Computed values

Crystal  Symmetry  Method  Result
CaMg$_5$Ag$_2$  Immm, No. 71  r²SCAN  plasma frequency 6.19 eV; rms Fermi velocity 8.93 ×10⁵ m/s; resistivity times mean free path 12.0 ×10⁻¹⁶ Ω m²; lowest plasma frequency 5.88 eV; highest plasma frequency 6.45 eV; resistivity times mean free path along best axis 11.1 ×10⁻¹⁶ Ω m²
Gd$_3$Ni$_6$Ga$_2$  Im$\bar{3}$m, No. 229  r²SCAN  plasma frequency 1.99 eV; rms Fermi velocity 2.62 ×10⁵ m/s; resistivity times mean free path 34.5 ×10⁻¹⁶ Ω m²; spin polarisation of current 8 %
La5AuAl19  I4mm  r²SCAN  plasma frequency 3.10 eV; rms Fermi velocity 3.89 ×10⁵ m/s; resistivity times mean free path 22.6 ×10⁻¹⁶ Ω m²; lowest plasma frequency 2.62 eV; highest plasma frequency 3.32 eV; resistivity times mean free path along best axis 20.2 ×10⁻¹⁶ Ω m²
La$_2$Ag$_6$Al$_9$  P6/mmm, No. 191  r²SCAN  plasma frequency 3.64 eV; rms Fermi velocity 6.08 ×10⁵ m/s; resistivity times mean free path 23.8 ×10⁻¹⁶ Ω m²; lowest plasma frequency 3.57 eV; highest plasma frequency 3.79 eV; resistivity times mean free path along best axis 22.4 ×10⁻¹⁶ Ω m²
Y6C2PSe3  C2/m  r²SCAN  plasma frequency 3.01 eV; rms Fermi velocity 6.53 ×10⁵ m/s; resistivity times mean free path 36.3 ×10⁻¹⁶ Ω m²; lowest plasma frequency 2.50 eV; highest plasma frequency 3.42 eV; resistivity times mean free path along best axis 29.0 ×10⁻¹⁶ Ω m²
Ti$_3$TaGa$_2$C$_2$  P3m1, No. 156  r²SCAN  plasma frequency 3.19 eV; rms Fermi velocity 3.70 ×10⁵ m/s; resistivity times mean free path 20.5 ×10⁻¹⁶ Ω m²; lowest plasma frequency 2.62 eV; highest plasma frequency 3.44 eV; resistivity times mean free path along best axis 18.0 ×10⁻¹⁶ Ω m²
AgIn$_6$Sn$_3$  P2$_1$/m, No. 11  r²SCAN  plasma frequency 5.18 eV; rms Fermi velocity 8.22 ×10⁵ m/s; resistivity times mean free path 16.4 ×10⁻¹⁶ Ω m²; lowest plasma frequency 4.73 eV; highest plasma frequency 5.77 eV; resistivity times mean free path along best axis 13.8 ×10⁻¹⁶ Ω m²
Na$_3$AmSb$_2$  P$\bar{3}$m1, No. 164  r2SCAN+rVV10  plasma frequency 1.67 eV; rms Fermi velocity 2.49 ×10⁵ m/s; resistivity times mean free path 47.6 ×10⁻¹⁶ Ω m²; lowest plasma frequency 0.64 eV; highest plasma frequency 2.00 eV; resistivity times mean free path along best axis 34.2 ×10⁻¹⁶ Ω m²
LaMg$_{14}$Al  Amm2, No. 38  r²SCAN  plasma frequency 4.09 eV; rms Fermi velocity 6.15 ×10⁵ m/s; resistivity times mean free path 19.6 ×10⁻¹⁶ Ω m²; lowest plasma frequency 3.06 eV; highest plasma frequency 4.54 eV; resistivity times mean free path along best axis 16.3 ×10⁻¹⁶ Ω m²
BaMgAu$_2$  R$\bar{3}$m, No. 166  r²SCAN  plasma frequency 4.84 eV; rms Fermi velocity 6.90 ×10⁵ m/s; resistivity times mean free path 15.7 ×10⁻¹⁶ Ω m²; lowest plasma frequency 3.47 eV; highest plasma frequency 5.40 eV; resistivity times mean free path along best axis 13.5 ×10⁻¹⁶ Ω m²
Pd5AgAl6  P2/m  r²SCAN  plasma frequency 7.29 eV; rms Fermi velocity 10.5 ×10⁵ m/s; resistivity times mean free path 9.98 ×10⁻¹⁶ Ω m²; lowest plasma frequency 7.08 eV; highest plasma frequency 7.58 eV; resistivity times mean free path along best axis 9.43 ×10⁻¹⁶ Ω m²
Au$_8$Zn  Immm, No. 71  r²SCAN  plasma frequency 7.51 eV; rms Fermi velocity 11.3 ×10⁵ m/s; resistivity times mean free path 10.3 ×10⁻¹⁶ Ω m²; lowest plasma frequency 7.38 eV; highest plasma frequency 7.65 eV; resistivity times mean free path along best axis 9.98 ×10⁻¹⁶ Ω m²
GaSnSe2  I4/mcm  r2SCAN+rVV10  plasma frequency 3.40 eV; rms Fermi velocity 6.28 ×10⁵ m/s; resistivity times mean free path 30.0 ×10⁻¹⁶ Ω m²; lowest plasma frequency 2.46 eV; highest plasma frequency 4.75 eV; resistivity times mean free path along best axis 19.5 ×10⁻¹⁶ Ω m²
La2Pt4Ga3As  P-4m2  r²SCAN  plasma frequency 3.99 eV; rms Fermi velocity 4.74 ×10⁵ m/s; resistivity times mean free path 15.5 ×10⁻¹⁶ Ω m²; lowest plasma frequency 1.77 eV; highest plasma frequency 4.73 eV; resistivity times mean free path along best axis 11.0 ×10⁻¹⁶ Ω m²
CaNiSi  P2$_1$/c, No. 14  r²SCAN  plasma frequency 2.58 eV; rms Fermi velocity 4.06 ×10⁵ m/s; resistivity times mean free path 31.7 ×10⁻¹⁶ Ω m²; lowest plasma frequency 2.01 eV; highest plasma frequency 2.83 eV; resistivity times mean free path along best axis 25.4 ×10⁻¹⁶ Ω m²
Ce$_2$RhN$_3$  Immm, No. 71  r²SCAN  plasma frequency 1.83 eV; rms Fermi velocity 1.93 ×10⁵ m/s; resistivity times mean free path 30.9 ×10⁻¹⁶ Ω m²; lowest plasma frequency 0.43 eV; highest plasma frequency 2.27 eV; resistivity times mean free path along best axis 19.8 ×10⁻¹⁶ Ω m²